PBEsol+DMFT gives Co2Nb (P63/mmc, No. 194) an electronic heat capacity coefficient γ of 17.427 mJ/(mol K²). Experimentally, Co2Nb (MgCu2 type, Fd-3m) has a Sommerfeld coefficient of 18.9 mJ/(mol K²).
r²SCAN gives ZrEuP2 (R-3m, No. 166) an energy above hull of 0.0 meV/atom, a cohesive energy of 5.22 eV/atom, a states at Fermi level of 0.49 per eV per atom, an unenhanced Sommerfeld coefficient of 4.60 mJ/(mol K²) and a density of 5.84 g/cm³.
r2SCAN+rVV10 predicts that AgOs2F12 (P-1) has an energy above hull of 0.0 meV/atom, a cohesive energy of 3.95 eV/atom, a states at Fermi level of 0.29 per eV per atom, an unenhanced Sommerfeld coefficient of 10.5 mJ/(mol K²), a density of 5.77 g/cm³ and a formation energy with spin-orbit coupling of -1.892 eV/atom.
r²SCAN predicts that Ag3La4Si (P4/mmm, No. 123) has an energy above hull of 63 meV/atom, a cohesive energy of 3.98 eV/atom, a states at Fermi level of 0.76 per eV per atom, an unenhanced Sommerfeld coefficient of 14.40 mJ/(mol K²) and a density of 6.90 g/cm³.
PBEsol+DMFT gives Pt3NiCo2Sc6 (I4mm, No. 107) an electronic heat capacity coefficient γ of 29.39 mJ/(mol K²).
PBEsol+DMFT gives Ta2ZrTiN4 (P3m1) an electronic heat capacity coefficient γ of 8.688 mJ/(mol K²).
PET-OMat, harmonic, at constant volume, on a structure that the potential relaxed and DFT didn't gives BiNi2Mg (Cmcm, No. 63) a harmonic heat capacity at 298 K by a learned potential of 94.4 J/(mol K).
PBEsol+DMFT predicts that Ga2PdCuTi2 (P-6m2, No. 187) has an electronic heat capacity coefficient γ of 15.456 mJ/(mol K²).
r²SCAN predicts that Y3Cu2Sn4 (C2/m) has an energy above hull of 43 meV/atom, a cohesive energy of 4.31 eV/atom, a states at Fermi level of 0.28 per eV per atom, an unenhanced Sommerfeld coefficient of 5.94 mJ/(mol K²), a density of 6.92 g/cm³ and a formation energy with spin-orbit coupling of -0.625 eV/atom.
r²SCAN predicts that ZnTi2ZrC (P4/mmm, No. 123) has an energy above hull of 55 meV/atom, a cohesive energy of 5.35 eV/atom, a states at Fermi level of 0.43 per eV per atom, an unenhanced Sommerfeld coefficient of 5.10 mJ/(mol K²) and a density of 5.61 g/cm³.
r²SCAN predicts that AuPdV (C2/c, No. 15) has an energy above hull of 57 meV/atom, a cohesive energy of 4.26 eV/atom, a states at Fermi level of 0.53 per eV per atom, an unenhanced Sommerfeld coefficient of 3.75 mJ/(mol K²), a density of 12.61 g/cm³ and a formation energy with spin-orbit coupling of -0.217 eV/atom.
r²SCAN gives Pd4Pt3 (C2/m) an energy above hull of 78 meV/atom, a cohesive energy of 4.74 eV/atom, a states at Fermi level of 1.32 per eV per atom, an unenhanced Sommerfeld coefficient of 21.70 mJ/(mol K²), a density of 15.57 g/cm³ and a formation energy with spin-orbit coupling of 0.037 eV/atom.
PBEsol+DMFT gives PbTi3O (Pm-3m, No. 221) an electronic heat capacity coefficient γ of 41.875 mJ/(mol K²).
r²SCAN gives AlFe2La2 (P4/mbm, No. 127) an energy above hull of 235 meV/atom, a cohesive energy of 4.12 eV/atom, a states at Fermi level of 0.75 per eV per atom, an unenhanced Sommerfeld coefficient of 8.80 mJ/(mol K²) and a density of 6.17 g/cm³.
r²SCAN predicts that Sn2Mg2Sr (I4/mmm, No. 139) has an energy above hull of 0.0 meV/atom, a cohesive energy of 2.85 eV/atom, a states at Fermi level of 0.25 per eV per atom, an unenhanced Sommerfeld coefficient of 2.95 mJ/(mol K²), a density of 4.41 g/cm³ and a formation energy with spin-orbit coupling of -0.508 eV/atom.
r²SCAN predicts that PdTi2N (Cmcm, No. 63) has an energy above hull of 22 meV/atom, a cohesive energy of 5.84 eV/atom, a states at Fermi level of 0.48 per eV per atom, an unenhanced Sommerfeld coefficient of 4.56 mJ/(mol K²) and a density of 7.09 g/cm³.
r²SCAN gives Ag4TeS5 (I4/m, No. 87) a vibrational entropy (50 K) of 62 J/(mol K), a vibrational entropy (100 K) of 161 J/(mol K), a vibrational entropy (200 K) of 305 J/(mol K), a vibrational entropy (298 K) of 399 J/(mol K), a vibrational entropy (600 K) of 569 J/(mol K) and a vibrational entropy (1000 K) of 696 J/(mol K).
r2SCAN+rVV10 gives YbS2Cl2 (P-1) an energy above hull of 90 meV/atom, a cohesive energy of 3.80 eV/atom, a states at Fermi level of 0.99 per eV per atom, an unenhanced Sommerfeld coefficient of 11.65 mJ/(mol K²), a density of 4.19 g/cm³ and a formation energy with spin-orbit coupling of -1.595 eV/atom.
GGA-PBEsol gives PdSr2 (Fm-3m, No. 225) a lowest optical phonon at the zone centre (negative if imaginary) of 100.8 cm⁻¹, a heat capacity at constant pressure at 300 K of 75.27 J/(mol K) and an entropy at 298.15 K of 144.00 J/(mol K).
r²SCAN predicts that Na4Cr3USe8 (R-3m) has an energy above hull of 31 meV/atom, a cohesive energy of 3.73 eV/atom, a states at Fermi level of 0.17 per eV per atom, an unenhanced Sommerfeld coefficient of 6.4 mJ/(mol K²), a density of 5.19 g/cm³ and a formation energy with spin-orbit coupling of -1.201 eV/atom.
PBEsol+DMFT predicts that Ti5Te4 (I4/m, No. 87) has an electronic heat capacity coefficient γ of 22.311 mJ/(mol K²).
PET-OMAD-S (machine-learned potential) gives TiGeO4 (I-4m2, No. 119) a mean linear thermal expansion coefficient at 300 K of 3.590 10⁻⁶/K, a mean Grüneisen parameter at 300 K of 0.745, a heat capacity at constant pressure at 300 K of 108.72 J/(mol K) and an entropy at 298.15 K of 94.08 J/(mol K).
r²SCAN predicts that AgYSeS (P21, No. 4) has an isochoric heat capacity (50 K) of 38.8 J/(mol K), an isochoric heat capacity (100 K) of 70.0 J/(mol K), an isochoric heat capacity (200 K) of 90.0 J/(mol K), an isochoric heat capacity (298 K) of 95.2 J/(mol K), an isochoric heat capacity (600 K) of 98.4 J/(mol K) and an isochoric heat capacity (1000 K) of 99.2 J/(mol K).
r²SCAN predicts that HfZrGe2Sb2 (P4mm) has an energy above hull of 1 meV/atom, a cohesive energy of 4.74 eV/atom, a states at Fermi level of 0.32 per eV per atom, an unenhanced Sommerfeld coefficient of 4.44 mJ/(mol K²), a density of 8.70 g/cm³ and a formation energy with spin-orbit coupling of -0.585 eV/atom.
PBEsol+DMFT gives NiSiP2 (P-4m2) (+1% biaxial strain in the (001) plane) an electronic heat capacity coefficient γ of 5.100 mJ/(mol K²).
r²SCAN predicts that PtIr2Hf (P4/mmm, No. 123) has an energy above hull of 9 meV/atom, a cohesive energy of 7.52 eV/atom, a states at Fermi level of 0.40 per eV per atom, an unenhanced Sommerfeld coefficient of 3.76 mJ/(mol K²), a density of 20.3 g/cm³ and a formation energy with spin-orbit coupling of -0.936 eV/atom.
r2SCAN+rVV10 predicts that Cu2In2Te3S (C2) has an isochoric heat capacity (50 K) of 84.8 J/(mol K), an isochoric heat capacity (100 K) of 144.8 J/(mol K), an isochoric heat capacity (200 K) of 181.6 J/(mol K), an isochoric heat capacity (298 K) of 191.2 J/(mol K), an isochoric heat capacity (600 K) of 197.6 J/(mol K) and an isochoric heat capacity (1000 K) of 198.4 J/(mol K).
r²SCAN predicts that CaAg10Ga2 (Fmmm) has an energy above hull of 54 meV/atom, a cohesive energy of 2.89 eV/atom, a states at Fermi level of 0.29 per eV per atom, an unenhanced Sommerfeld coefficient of 8.7 mJ/(mol K²) and a density of 8.72 g/cm³.
r²SCAN gives PtNb2S5 (C2/m, No. 12) an energy above hull of 35 meV/atom, a cohesive energy of 5.19 eV/atom, a states at Fermi level of 0.12 per eV per atom, an unenhanced Sommerfeld coefficient of 2.32 mJ/(mol K²), a density of 5.88 g/cm³ and a formation energy with spin-orbit coupling of -1.021 eV/atom.
PBEsol+DMFT predicts that IrMnSrP2 (I-4m2, No. 119) has an electronic heat capacity coefficient γ of 8.905 mJ/(mol K²).
PBEsol+DMFT gives WNb3CN2 (Imm2, No. 44) an electronic heat capacity coefficient γ of 6.440 mJ/(mol K²).
PBEsol+DMFT predicts that Zn2Co2Ge (P-3m1, No. 164) has an electronic heat capacity coefficient γ of 7.775 mJ/(mol K²).